First-principles data

DFT (r2SCAN) predicts that AgPt$_4$Ba$_2$As$_3$ (space group P$\bar{4}$m2, no. 115) has an imaginary part of the dielectric constant due to interband transitions at 3 eV of 8.9 and an imaginary part of the dielectric constant due to interband transitions at 5 eV of 6.4.
DFT (r2SCAN) predicts that CuPt$_2$La$_2$ (space group Immm, no. 71) has an imaginary part of the dielectric constant due to interband transitions at 3 eV of 12 and an imaginary part of the dielectric constant due to interband transitions at 5 eV of 9.6.
DFT (r2SCAN) gives Ir$_2$Lu$_2$O$_7$ (space group Fd$\bar{3}$m, no. 227) an imaginary part of the dielectric constant due to interband transitions at 0.5 eV of 20, an imaginary part of the dielectric constant due to interband transitions at 0.75 eV of 8.6, an imaginary part of the dielectric constant due to interband transitions at 1 eV of 4.6, an imaginary part of the dielectric constant due to interband transitions at 1.25 eV of 1.3, an imaginary part of the dielectric constant due to interband transitions at 1.5 eV of 1.6 and an imaginary part of the dielectric constant due to interband transitions at 2 eV of 0.11.
r2SCAN+rVV10 gives CuSrSb (space group I4$_1$md, no. 109) an imaginary part of the dielectric constant due to interband transitions at 3 eV of 9.3 and an imaginary part of the dielectric constant due to interband transitions at 5 eV of 7.8.
DFT (r2SCAN) predicts that Cu4ScSe4 (space group I-42m) has an imaginary part of the dielectric constant due to interband transitions at 3 eV of 7.9 and an imaginary part of the dielectric constant due to interband transitions at 5 eV of 5.7.
DFT (r2SCAN) gives Y8Pt3Se4S (space group R-3m) an imaginary part of the dielectric constant due to interband transitions at 3 eV of 5.0 and an imaginary part of the dielectric constant due to interband transitions at 5 eV of 6.8.
DFT (r2SCAN) predicts that MoTa$_2$Ti (space group P4/mmm, no. 123) has an imaginary part of the dielectric constant due to interband transitions at 3 eV of 19 and an imaginary part of the dielectric constant due to interband transitions at 5 eV of 15.
DFT (r2SCAN) gives MgPd7As2Te2 (space group I4/mmm) an imaginary part of the dielectric constant due to interband transitions at 0.5 eV of 81, an imaginary part of the dielectric constant due to interband transitions at 0.75 eV of 43, an imaginary part of the dielectric constant due to interband transitions at 1 eV of 44, an imaginary part of the dielectric constant due to interband transitions at 1.25 eV of 40, an imaginary part of the dielectric constant due to interband transitions at 1.5 eV of 28 and an imaginary part of the dielectric constant due to interband transitions at 2 eV of 21.